First-principles data

(100) bct protactinium surface, outermost layer Pa, subsurface Pa by r2SCAN => isotropic surface stress f (tensile positive) 1.5 N/m